First-principles data

Ti$_8$N$_7$ (titanium nitride) (P4/mmm) by DFT-r2SCAN => volume of the conventional unit cell (15 atoms) 150.8 Å³
intermetallic Co$_2$Rh$_4$Ni$_5$ (P-1) by MACE-MPA-0 (machine-learned potential) => unit cell volume 136.1 Å³, number of formula units Z 1